According to DFT-PBEsol, CoPtF6 (space group #163) has a shear modulus (Hill average) of 32.53 GPa, a Young's modulus (Hill average) of 84.40 GPa, an elastic constant C11 of 94.23 GPa, an elastic constant C12 of 44.64 GPa, an elastic constant C13 of 59.83 GPa and an elastic constant C33 of 118.2 GPa.
At the PET-MAD-S 1.6 (machine-learned potential) level, MoZr2N (space group Immm) shows a shear modulus (Hill average) of 45.85 GPa, a Young's modulus (Hill average) of 124.3 GPa, a Poisson's ratio (Hill average) of 0.355, a longitudinal speed of sound in a polycrystal of 5.260 km/s, a transverse speed of sound in a polycrystal of 2.490 km/s and an elastic Debye temperature of 328.2 K.
According to PET-OMat-S (machine-learned potential), Sc2Mn2Fe3CoC2 (space group #69) has a shear modulus (Hill average) of 77.36 GPa, a Young's modulus (Hill average) of 202.8 GPa, a highest zone-centre vibration of the computed cell of 627.5 cm⁻¹, an energy of mixing from ScMnCo2C and ScMnFe2C in the P4/mmm structure of -3.138 meV/atom, a Poisson's ratio (Hill average) of 0.311 and a longitudinal speed of sound in a polycrystal of 6.565 km/s.
At the PET-OMat-S (machine-learned potential) level, Cd3Hg2S3Se2 (space group #160) shows a shear modulus (Hill average) of 16.56 GPa, a Young's modulus (Hill average) of 44.58 GPa, an elastic constant C11 of 75.64 GPa, an elastic constant C12 of 36.49 GPa, an elastic constant C13 of 32.20 GPa and an elastic constant C33 of 79.84 GPa.
At the Stillinger-Weber (force field) level, Zn2CdHgS3Se (space group #38) shows a shear modulus (Hill average) of 29.59 GPa, a Young's modulus (Hill average) of 77.72 GPa, a highest zone-centre vibration of the computed cell of 431.4 cm⁻¹, an energy of mixing from Cd3HgS3Se and Zn3HgS3Se in the Amm2 structure of 10.89 meV/atom, a Poisson's ratio (Hill average) of 0.313 and a longitudinal speed of sound in a polycrystal of 4.418 km/s.
At the PET-MAD-S 1.6 (machine-learned potential) level, Pt3Li2 (space group #164) shows a shear modulus (Hill average) of 56.58 GPa, a Young's modulus (Hill average) of 147.8 GPa, an elastic constant C11 of 310.5 GPa, an elastic constant C12 of 101.9 GPa, an elastic constant C13 of 47.36 GPa and an elastic constant C33 of 184.3 GPa.
At the PET-OMat-S (machine-learned potential) level, Zr4CoNi (space group #97) shows a shear modulus (Hill average) of 16.32 GPa, a Young's modulus (Hill average) of 46.56 GPa, an elastic constant C11 of 136.7 GPa, an elastic constant C12 of 128.3 GPa, an elastic constant C13 of 79.17 GPa and an elastic constant C33 of 126.7 GPa.
At the PET-OMAD-S (machine-learned potential) level, LuInV2O8 (space group #82) shows a shear modulus (Hill average) of 54.39 GPa, a Young's modulus (Hill average) of 145.3 GPa, a highest zone-centre vibration of the computed cell of 792.6 cm⁻¹, an energy of mixing from LuVO4 and InVO4 in the I41/a structure of 2.293 meV/atom, a Poisson's ratio (Hill average) of 0.336 and a longitudinal speed of sound in a polycrystal of 5.819 km/s.
According to DFT-PBEsol, Ga3InAsSb2P (space group #6) has a shear modulus (Hill average) of 33.51 GPa, a Young's modulus (Hill average) of 84.39 GPa, a Poisson's ratio (Hill average) of 0.259, a Vickers hardness (empirical estimate) of 5.061 GPa, a longitudinal speed of sound in a polycrystal of 4.387 km/s and a transverse speed of sound in a polycrystal of 2.502 km/s.
According to DFT-PBEsol, K2Sr2AsP (space group #115) has a shear modulus (Hill average) of 14.02 GPa, a Young's modulus (Hill average) of 36.05 GPa, an elastic constant C11 of 45.66 GPa, an elastic constant C12 of 23.50 GPa and an elastic constant C13 of 14.67 GPa.
According to PET-OMat-S (machine-learned potential), BaLuCu2Ge2 (space group P-3m1) has a shear modulus (Hill average) of 38.36 GPa, a Young's modulus (Hill average) of 95.80 GPa, an elastic constant C11 of 135.9 GPa, an elastic constant C12 of 31.00 GPa, an elastic constant C13 of 36.83 GPa and an elastic constant C33 of 96.11 GPa.
Experimentally, SiC (6H, 15R and 3C mixture) has a Young's modulus of 452 GPa (ceramic, hot-pressed, mixed polytypes). Experimentally, SiC (alpha, P63mc) has a shear modulus of 192 GPa (293 K). According to GFN1-xTB (tight binding), 2H-SiC (space group #186) has a shear modulus (Hill average) of 132.9 GPa, a Young's modulus (Hill average) of 327.2 GPa, an elastic constant C11 of 396.6 GPa, an elastic constant C12 of 121.8 GPa, an elastic constant C13 of 80.01 GPa and an elastic constant C33 of 469.4 GPa.